Simulation summary

r2SCAN+U+rVV10 predicts that CaMn(HAsO4)2·2H2O (P-1) has a quadrupole coupling size (Mn) of 21.7 MHz and a highest NQR line (Mn) of 6.47 MHz.

r2SCAN+U predicts that monoclinic TiCrCsF₆ (#5) has a quadrupole coupling size (Ti) of 20.7 MHz and a highest NQR line (Ti) of 4.41 MHz.

r2SCAN+U+rVV10 gives MnC6O6N2H6S2F6 (P-1) a quadrupole coupling size (N) of 2.83 MHz, a highest NQR line (N) of 2.13 MHz, a field gradient Vzz (S) of -1.83 ×10²¹ V/m², a field gradient's asymmetry (S) of 0.11, a quadrupole coupling size (S) of 3.08 MHz and a highest NQR line (S) of 1.54 MHz.

r2SCAN gives tetragonal CuTiZr₄ (#123) a quadrupole coupling size (Cu) of 16.6 MHz and a highest NQR line (Cu) of 8.32 MHz.

r2SCAN gives rhombohedral Ga₄ZnAs₄S (#160) a quadrupole coupling size (S) of 5.00 MHz and a highest NQR line (S) of 2.50 MHz.

r2SCAN+rVV10 gives orthorhombic Au₂SrAs₄ (#70) a quadrupole coupling size (As) of 137 MHz and a highest NQR line (As) of 70.7 MHz.

r2SCAN predicts that hexagonal Al₃ZnPa₂ (#194) has a quadrupole coupling size (Al) of 6.74 MHz and a highest NQR line (Al) of 2.00 MHz.

r2SCAN gives tetragonal Rh₂VTa (#123) a quadrupole coupling size (V) of 0.917 MHz, a highest NQR line (V) of 0.183 MHz, a field gradient Vzz (Rh) of 3.18 ×10²¹ V/m² and a field gradient's asymmetry (Rh) of 0.36.

r2SCAN+rVV10 predicts that monoclinic PaICl (#12) has a quadrupole coupling size (Cl) of 1.61 MHz and a highest NQR line (Cl) of 0.819 MHz.

r2SCAN gives rhombohedral VPu₃Na₃S₈ (#166) a quadrupole coupling size (V) of 7.42 MHz and a highest NQR line (V) of 1.59 MHz.

r2SCAN+rVV10 predicts that Rb2NbCl6 (I4/mmm) has a quadrupole coupling size (Nb) of 88.5 MHz and a highest NQR line (Nb) of 14.7 MHz.

r2SCAN predicts that monoclinic Zr₆Sb₂N (#12) has a quadrupole coupling size (N) of 0.506 MHz and a highest NQR line (N) of 0.433 MHz.

r2SCAN predicts that tetragonal RhScLa (#129) has a quadrupole coupling size (Sc) of 10.8 MHz, a highest NQR line (Sc) of 2.32 MHz, a field gradient Vzz (Rh) of 15.1 ×10²¹ V/m² and a field gradient's asymmetry (Rh) of 0.00.

r2SCAN gives KThCu2P2 (P-3m1) a quadrupole coupling size (Th) of 242 MHz, a highest NQR line (Th) of 72.5 MHz, a field gradient Vzz (Cu) of 7.87 ×10²¹ V/m², a field gradient's asymmetry (Cu) of 0.00, a quadrupole coupling size (Cu) of 41.9 MHz and a highest NQR line (Cu) of 20.9 MHz.

r2SCAN gives triclinic ScMnTl₂O₆ (#1) a quadrupole coupling size (Sc) of 9.23 MHz and a highest NQR line (Sc) of 1.94 MHz.

r2SCAN+U predicts that monoclinic VAsO₂Br (#11) has a quadrupole coupling size (As) of 178 MHz, a highest NQR line (As) of 92.5 MHz, a field gradient Vzz (Br) of -8.56 ×10²¹ V/m², a field gradient's asymmetry (Br) of 0.87, a quadrupole coupling size (Br) of 63.9 MHz and a highest NQR line (Br) of 35.8 MHz.

r2SCAN predicts that trigonal ZnMg₂O₃ (#164) has a quadrupole coupling size (Zn) of 1.43 MHz and a highest NQR line (Zn) of 0.430 MHz.

r2SCAN gives tetragonal Co₃Hf₂Sc (#123) a quadrupole coupling size (Hf) of 166 MHz and a highest NQR line (Hf) of 35.6 MHz.

r2SCAN gives Ti2Pd3Cu2 (C2/m) a quadrupole coupling size (Cu) of 10.7 MHz and a highest NQR line (Cu) of 5.85 MHz.

r2SCAN predicts that tetragonal Sn₄CuIr₃La₂ (#115) has a quadrupole coupling size (Cu) of 10.6 MHz and a highest NQR line (Cu) of 5.32 MHz.

r2SCAN gives trigonal Mo₂GaCsO₈ (#164) a quadrupole coupling size (Ga) of 0.979 MHz, a highest NQR line (Ga) of 0.489 MHz, a field gradient Vzz (Mo) of 2.81 ×10²¹ V/m², a field gradient's asymmetry (Mo) of 0.00, a quadrupole coupling size (Mo) of 1.50 MHz and a highest NQR line (Mo) of 0.449 MHz.

r2SCAN predicts that Ba2CaB6O12 (R-3) has a quadrupole coupling size (Ca) of 2.77 MHz, a highest NQR line (Ca) of 0.594 MHz, a field gradient Vzz (B) of 2.56 ×10²¹ V/m², a field gradient's asymmetry (B) of 0.65, a quadrupole coupling size (B) of 2.51 MHz and a highest NQR line (B) of 1.34 MHz.

r2SCAN gives Ni2InSn (Pmmn) a quadrupole coupling size (In) of 171 MHz, a highest NQR line (In) of 28.5 MHz, a field gradient Vzz (Sn) of 10.8 ×10²¹ V/m² and a field gradient's asymmetry (Sn) of 0.25.

r2SCAN gives rhombohedral Cu₂MgCa (#166) a quadrupole coupling size (Mg) of 12.9 MHz, a highest NQR line (Mg) of 3.88 MHz, a field gradient Vzz (Cu) of 4.22 ×10²¹ V/m², a field gradient's asymmetry (Cu) of 0.00, a quadrupole coupling size (Cu) of 22.4 MHz and a highest NQR line (Cu) of 11.2 MHz.